DFT results

r2SCAN meta-GGA predicts that NbCo3B2 in P6/mmm has a 4d orbital population per Nb atom (occupied states) of 4.1, a normalized first moment of the occupied Nb 4d projected density of states about E_F of -2.99 eV, a 3d orbital population per Co atom (occupied states) of 7.8, a normalized first moment of the occupied Co 3d projected density of states about E_F of -2.57 eV, a 2p orbital population per B atom (occupied states) of 2.6 and a normalized first moment of the occupied B 2p projected density of states about E_F of -4.74 eV.
r2SCAN meta-GGA predicts that CuPt2S4 (copper platinum sulfide) in P2/m, No. 10 has a 3d orbital population per Cu atom (occupied states) of 9.7, a VBM-referenced center of mass of the occupied Cu 3d partial DOS of -2.18 eV, a 5d orbital population per Pt atom (occupied states) of 8.4, a VBM-referenced center of mass of the occupied Pt 5d partial DOS of -4.24 eV, a 3p orbital population per S atom (occupied states) of 4.5 and a VBM-referenced center of mass of the occupied S 3p partial DOS of -4.34 eV.
r2SCAN meta-GGA gives Ga2O18Se6Sr3 in R-3c, No. 167 a 2p orbital population per O atom (occupied states) of 4.9 and a VBM-referenced center of mass of the occupied O 2p partial DOS of -2.51 eV.
r²SCAN+U gives CuNiF4 (copper nickel fluoride) in P21/c, No. 14 a 3d orbital population per Cu atom (occupied states) of 9.1, a VBM-referenced center of mass of the occupied Cu 3d partial DOS of -2.87 eV, a 3d orbital population per Ni atom (occupied states) of 8.1, a VBM-referenced center of mass of the occupied Ni 3d partial DOS of -1.78 eV, a 2p orbital population per F atom (occupied states) of 5.7 and a VBM-referenced center of mass of the occupied F 2p partial DOS of -3.35 eV.
r2SCAN meta-GGA predicts that Ca3In2Sn3 in Cmcm has a 5p orbital population per Sn atom (occupied states) of 3.3 and a normalized first moment of the occupied Sn 5p projected density of states about E_F of -2.49 eV.
r²SCAN+rVV10 gives CdUBr6 in C2/m a 4d orbital population per Cd atom (occupied states) of 10, a VBM-referenced center of mass of the occupied Cd 4d partial DOS of -8.53 eV, a 6d orbital population per U atom (occupied states) of 2.3, a 5f orbital population per U atom (occupied states) of 2.9, a VBM-referenced center of mass of the occupied U 5f partial DOS of -0.83 eV and a 4p orbital population per Br atom (occupied states) of 5.3.
r2SCAN meta-GGA predicts that the Ca-Ru-Pt-Sn compound Ca2RuPtSn4 in Amm2, No. 38 has a 5p orbital population per Sn atom (occupied states) of 2.9 and a normalized first moment of the occupied Sn 5p projected density of states about E_F of -3.16 eV.
r²SCAN+rVV10 predicts that AsI6NaTl2 in R3, No. 146 has a 6s orbital population per Tl atom (occupied states) of 2.0, a VBM-referenced center of mass of the occupied Tl 6s partial DOS of -4.06 eV, a 6p orbital population per Tl atom (occupied states) of 0.9, a 4s orbital population per As atom (occupied states) of 2.0, a VBM-referenced center of mass of the occupied As 4s partial DOS of -10.16 eV and a 4p orbital population per As atom (occupied states) of 2.7.
r2SCAN meta-GGA predicts that Zr2TaAl in P4/mmm has a 4d orbital population per Zr atom (occupied states) of 3.1, a normalized first moment of the occupied Zr 4d projected density of states about E_F of -1.52 eV, a 5d orbital population per Ta atom (occupied states) of 4.0, a normalized first moment of the occupied Ta 5d projected density of states about E_F of -1.19 eV, a 3p orbital population per Al atom (occupied states) of 2.3 and a normalized first moment of the occupied Al 3p projected density of states about E_F of -2.16 eV.
r²SCAN+rVV10 gives AuBaScSeTe2 in Cmcm, No. 63 a 5s orbital population per Te atom (occupied states) of 1.8, a VBM-referenced center of mass of the occupied Te 5s partial DOS of -11.29 eV, a 5p orbital population per Te atom (occupied states) of 4.9, a VBM-referenced center of mass of the occupied Te 5p partial DOS of -2.75 eV, a 4p orbital population per Se atom (occupied states) of 5.0 and a VBM-referenced center of mass of the occupied Se 4p partial DOS of -3.35 eV.
r2SCAN meta-GGA gives CrFe2CoP2 (chromium iron cobalt phosphide) in Pmc21, No. 26 a 3p orbital population per P atom (occupied states) of 3.8 and a normalized first moment of the occupied P 3p projected density of states about E_F of -5.65 eV.
r²SCAN+rVV10 predicts that Na6ZnBr6Cl2 in Fm-3m has a 3d orbital population per Zn atom (occupied states) of 10, a VBM-referenced center of mass of the occupied Zn 3d partial DOS of -5.10 eV, a 4p orbital population per Br atom (occupied states) of 5.7, a VBM-referenced center of mass of the occupied Br 4p partial DOS of -1.08 eV, a 3p orbital population per Cl atom (occupied states) of 5.8 and a VBM-referenced center of mass of the occupied Cl 3p partial DOS of -1.22 eV.